Simulation summary

With PBEsol, we obtain for AgAuPbO2 (C2/c, no. 15) a lowest optical phonon at the zone centre (negative if imaginary) of 26.71 cm⁻¹.